Computed values

compound	symmetry	system	method	result	expt.
thallium pentaphosphide (TlP5)	Pmc2_1	-	r²SCAN	energy above the hull (EAH) 0.0 meV per atom; E_coh 3.23 eV per atom; ρ 4.18 g/cm3; SOC-corrected formation energy -0.041 eV per atom	-
strontium nickelate (SrNiO3)	P6_3mc	-1.5% biaxial strain in the (11-20) plane	HSE06	calculated E_gap 3.05 eV	-
Li8TaNb7O24	R3	-	r2SCAN + spin-orbit coupling	valence-band spin splitting 15 meV; energy separation of the spin-split conduction bands 67 meV	-
Hf15SiO32	P1	-	r²SCAN	NN Si–O separation 1.72 Å; NN Hf–O separation 2.00 Å	-
LiTlCl4	C2/m	2D form, 2 layers	r2SCAN+D3(BJ)	cleavage energy 0.20 J/m²	-
C8H6Cd2I4N4	P21/c	-	r2SCAN+rVV10	m*h,b 2.0 mₑ; mh* (6° from c) 5.9 mₑ; hole effective mass at 6 degrees from the direction perpendicular to the bc plane 25 mₑ	-
disodium sulfite (Na2SO3)	P-3	-	BLYP	formation energy per atom -1.68 eV per atom	formation enthalpy -1090 kJ/mol (trigonal, 298 K)
Zr3Ti2NbN6	P3m1	-	r²SCAN	atomic volume 11.0 Å3/atom	-
YScTi4Co2	Pm	1 + 1 superlattice	MACE-MPA-0 (machine-learned potential)	atomic volume 17.6 Å3/atom	-
PbH3BrClF	Pnma	at 4 GPa	LDA	calculated minimum direct band gap 2.029 eV	-
calcium tellurate (CaTeO4)	P2_1/c	-	r²SCAN	Pugh's ratio B/G 1.67; speed of sound (longitudinal) 6.43 km s⁻¹; transverse sound velocity 3.71 km s⁻¹; vm 4.12 km s⁻¹; Debye temperature (ΘD) 523 K; minimum lattice contribution to the thermal conductivity 1.4 W/mK	-
YHfRh2	P4/mmm	(100) surface, ending in YHf over 2 Rh	r²SCAN	electron work function 3.77 eV	-